Calculated properties

r2SCAN+rVV10 gives C12H8Cl2CoN4S2 [P-1, #2] a conduction-band effective mass at 4° from [1−10] of 7.8 m_0 and an effective electron mass at 15° to the c direction of 37 m_0.
r2SCAN+rVV10 predicts that Tl2CdGeSe4 [I-42m, #121] has a me* in the ab plane of 0.52 m_0 and a c-axis electron effective mass of 0.67 m_0.
r2SCAN+rVV10 gives Rb2CdPuS4 [P2/m, #10] an effective mass of electrons along the crystallographic b axis of 3.0 m_0, an electron effective mass at 11° from the a axis of 3.7 m_0 and an electron effective mass at 11° from c* of 16 m_0.
r2SCAN+rVV10 gives Bi4MnS7 [C2/m, #12] an effective mass of electrons along the crystallographic b axis of 0.14 m_0, an electron effective mass me* along the a direction of 0.27 m_0 and an electron effective mass perpendicular to the ab plane of 1.2 m_0.
r2SCAN predicts that LiNd2IrO6 [P21/c] has an electron effective mass at 15° from c* of 2.6 m_0, an electron effective mass at 15° from the a axis of 5.6 m_0 and an effective mass of electrons along the crystallographic b axis of 15 m_0.
r2SCAN+rVV10 gives Na3Ba3Bi2As [P-62m, #189] a me* in the ab plane of 0.17 m_0 and a c-axis electron effective mass of 0.22 m_0.
r2SCAN+rVV10 predicts that C3H9B3Cl9N3Si3 [R3c] has a me* in the ab plane of 0.75 m_0 and a c-axis electron effective mass of 0.86 m_0.
r2SCAN+U gives Cs2MnZr3O8 [R3m, #160] a me* in the ab plane of 1.6 m_0 and a c-axis electron effective mass of 37 m_0.